Sr₂MgBi₂ (space group Cmc2₁, no. 36), CB electrons by HSE06 + spin-orbit coupling -> S (600 K, doping 1e+18 cm⁻³) -373 μV K⁻¹, S (600 K, doping 1e+19 cm⁻³) -220 μV K⁻¹, S (600 K, doping 1e+20 cm⁻³) -97 μV K⁻¹
NbRhGe (space group F-43m), holes by HSE06 + spin-orbit coupling -> S (600 K, doping 1e+18 cm⁻³) 727 μV K⁻¹, S (600 K, doping 1e+19 cm⁻³) 530 μV K⁻¹, S (600 K, doping 1e+20 cm⁻³) 338 μV K⁻¹, S (600 K, doping 1e+21 cm⁻³) 182 μV K⁻¹
CsLaS₂ (space group R-3m, no. 166), CB electrons by HSE06 + spin-orbit coupling -> S (600 K, doping 1e+18 cm⁻³) -616 μV K⁻¹, S (600 K, doping 1e+19 cm⁻³) -418 μV K⁻¹, S (600 K, doping 1e+20 cm⁻³) -226 μV K⁻¹, S (600 K, doping 1e+21 cm⁻³) -77 μV K⁻¹
ruarsite (RuAsS), CB electrons by HSE06 + spin-orbit coupling -> S (600 K, doping 1e+18 cm⁻³) -684 μV K⁻¹, S (600 K, doping 1e+19 cm⁻³) -486 μV K⁻¹, S (600 K, doping 1e+20 cm⁻³) -294 μV K⁻¹, S (600 K, doping 1e+21 cm⁻³) -144 μV K⁻¹
K2ZnSb(SH)S3 (space group P-1), electrons by r2SCAN + spin-orbit coupling -> S (600 K, doping 1e+18 cm⁻³) -677 μV K⁻¹, S (600 K, doping 1e+19 cm⁻³) -479 μV K⁻¹, S (600 K, doping 1e+20 cm⁻³) -286 μV K⁻¹, S (600 K, doping 1e+21 cm⁻³) -108 μV K⁻¹
IrPTe (space group Pbca, no. 61), CB electrons by HSE06 + spin-orbit coupling -> S (600 K, doping 1e+18 cm⁻³) -571 μV K⁻¹, S (600 K, doping 1e+19 cm⁻³) -374 μV K⁻¹, S (600 K, doping 1e+20 cm⁻³) -188 μV K⁻¹, S (600 K, doping 1e+21 cm⁻³) -67 μV K⁻¹
lanthanum(III) iodide (LaI₃) (space group Cmcm, no. 63), holes in the valence band by HSE06 + spin-orbit coupling -> S (600 K, doping 1e+18 cm⁻³) 547 μV K⁻¹, S (600 K, doping 1e+19 cm⁻³) 350 μV K⁻¹, S (600 K, doping 1e+20 cm⁻³) 169 μV K⁻¹, S (600 K, doping 1e+21 cm⁻³) 59 μV K⁻¹
BaAl₂Si₂ (space group Pnma, no. 62), CB electrons by HSE06 + spin-orbit coupling -> S (600 K, doping 1e+18 cm⁻³) -5 μV K⁻¹, S (600 K, doping 1e+19 cm⁻³) -8 μV K⁻¹, S (600 K, doping 1e+20 cm⁻³) -40 μV K⁻¹, S (600 K, doping 1e+21 cm⁻³) -30 μV K⁻¹
Sb2O(SO4)(TeO3) (space group P-1), holes by HSE06 + spin-orbit coupling -> S (600 K, doping 1e+18 cm⁻³) 685 μV K⁻¹, S (600 K, doping 1e+19 cm⁻³) 487 μV K⁻¹, S (600 K, doping 1e+20 cm⁻³) 294 μV K⁻¹, S (600 K, doping 1e+21 cm⁻³) 125 μV K⁻¹
hexagonal perovskite barium nickel trioxide, CB electrons by r2SCAN+U + spin-orbit coupling -> S (600 K, doping 1e+18 cm⁻³) -820 μV K⁻¹, S (600 K, doping 1e+19 cm⁻³) -621 μV K⁻¹, S (600 K, doping 1e+20 cm⁻³) -424 μV K⁻¹, S (600 K, doping 1e+21 cm⁻³) -230 μV K⁻¹
AgBiP₂S₆ (space group P-1, no. 2), holes in the valence band by HSE06 + spin-orbit coupling -> S (600 K, doping 1e+18 cm⁻³) 677 μV K⁻¹, S (600 K, doping 1e+19 cm⁻³) 478 μV K⁻¹, S (600 K, doping 1e+20 cm⁻³) 280 μV K⁻¹, S (600 K, doping 1e+21 cm⁻³) 89 μV K⁻¹
Ag₂TeSe₂S (space group Cc, no. 9), CB electrons by HSE06 + spin-orbit coupling -> S (600 K, doping 1e+18 cm⁻³) -617 μV K⁻¹, S (600 K, doping 1e+19 cm⁻³) -421 μV K⁻¹, S (600 K, doping 1e+20 cm⁻³) -236 μV K⁻¹, S (600 K, doping 1e+21 cm⁻³) -90 μV K⁻¹
La₃YZr₄O₁₄ (space group R-3m, no. 166), CB electrons by r2SCAN + spin-orbit coupling -> S (600 K, doping 1e+18 cm⁻³) -578 μV K⁻¹, S (600 K, doping 1e+19 cm⁻³) -381 μV K⁻¹, S (600 K, doping 1e+20 cm⁻³) -193 μV K⁻¹, S (600 K, doping 1e+21 cm⁻³) -50 μV K⁻¹
Ga₄Se₃S (space group P6₃mc, no. 186), holes in the valence band by HSE06 + spin-orbit coupling -> S (600 K, doping 1e+18 cm⁻³) 554 μV K⁻¹, S (600 K, doping 1e+19 cm⁻³) 356 μV K⁻¹, S (600 K, doping 1e+20 cm⁻³) 160 μV K⁻¹
SrZrN₂ (space group R-3m, no. 166), CB electrons by HSE06 + spin-orbit coupling -> S (600 K, doping 1e+18 cm⁻³) -556 μV K⁻¹, S (600 K, doping 1e+19 cm⁻³) -358 μV K⁻¹, S (600 K, doping 1e+20 cm⁻³) -173 μV K⁻¹, S (600 K, doping 1e+21 cm⁻³) -51 μV K⁻¹
scheelite-type calcium selenate, holes in the valence band by HSE06 + spin-orbit coupling (remark: The holes are so heavy that they may hop rather than move in bands, which the calculation assumes) -> S (600 K, doping 1e+18 cm⁻³) 861 μV K⁻¹, S (600 K, doping 1e+19 cm⁻³) 663 μV K⁻¹, S (600 K, doping 1e+20 cm⁻³) 464 μV K⁻¹, S (600 K, doping 1e+21 cm⁻³) 265 μV K⁻¹
BiN2F5 (space group Immm), holes by r2SCAN + spin-orbit coupling (remark: The holes are so heavy that they may hop rather than move in bands, which the calculation assumes) -> S (600 K, doping 1e+18 cm⁻³) 858 μV K⁻¹, S (600 K, doping 1e+19 cm⁻³) 660 μV K⁻¹, S (600 K, doping 1e+20 cm⁻³) 461 μV K⁻¹, S (600 K, doping 1e+21 cm⁻³) 260 μV K⁻¹
ErAlGe (space group Cmcm, no. 63), CB electrons by r2SCAN + spin-orbit coupling (remark: The undoped crystal's own electrons and holes change the coefficient by 10 μV/K or more up to 10²¹ per cm³ at 300 K, up to 10²¹ at 600 K and up to 10²¹ at 900 K, and the second set's often at heavier doping and lower temperature too. Those values, of which some even have their sign reversed, hang on the overlap, and on giving electrons and holes the same relaxation time. r2SCAN can close a real gap) -> S (600 K, doping 1e+18 cm⁻³) 11 μV K⁻¹, S (600 K, doping 1e+19 cm⁻³) 11 μV K⁻¹, S (600 K, doping 1e+20 cm⁻³) 11 μV K⁻¹, S (600 K, doping 1e+21 cm⁻³) 9 μV K⁻¹
BaBiO2(NO3) (space group Cm), holes by r2SCAN + spin-orbit coupling -> S (600 K, doping 1e+18 cm⁻³) 700 μV K⁻¹, S (600 K, doping 1e+19 cm⁻³) 502 μV K⁻¹, S (600 K, doping 1e+20 cm⁻³) 306 μV K⁻¹, S (600 K, doping 1e+21 cm⁻³) 123 μV K⁻¹
BaMgSiS4 (space group P21/m), electrons by HSE06 + spin-orbit coupling -> S (600 K, doping 1e+18 cm⁻³) -702 μV K⁻¹, S (600 K, doping 1e+19 cm⁻³) -504 μV K⁻¹, S (600 K, doping 1e+20 cm⁻³) -308 μV K⁻¹, S (600 K, doping 1e+21 cm⁻³) -125 μV K⁻¹
Bi2O2(TeO3) (space group Aem2), holes by HSE06 + spin-orbit coupling -> S (600 K, doping 1e+18 cm⁻³) 639 μV K⁻¹, S (600 K, doping 1e+19 cm⁻³) 441 μV K⁻¹, S (600 K, doping 1e+20 cm⁻³) 246 μV K⁻¹, S (600 K, doping 1e+21 cm⁻³) 67 μV K⁻¹
calcium metaplumbate (CaPbO₃) (space group Pnma, no. 62), CB electrons by r2SCAN + spin-orbit coupling -> S (600 K, doping 1e+18 cm⁻³) -491 μV K⁻¹, S (600 K, doping 1e+19 cm⁻³) -296 μV K⁻¹, S (600 K, doping 1e+20 cm⁻³) -124 μV K⁻¹
Sn₄GeTe₄Se (space group R3m, no. 160), CB electrons by HSE06 + spin-orbit coupling -> S (600 K, doping 1e+18 cm⁻³) -100 μV K⁻¹, S (600 K, doping 1e+19 cm⁻³) -255 μV K⁻¹, S (600 K, doping 1e+20 cm⁻³) -164 μV K⁻¹
ThP2O7 (space group Pa-3), holes by r2SCAN + spin-orbit coupling (remark: The holes are so heavy that they may hop rather than move in bands, which the calculation assumes) -> S (600 K, doping 1e+18 cm⁻³) 827 μV K⁻¹, S (600 K, doping 1e+19 cm⁻³) 628 μV K⁻¹, S (600 K, doping 1e+20 cm⁻³) 430 μV K⁻¹, S (600 K, doping 1e+21 cm⁻³) 230 μV K⁻¹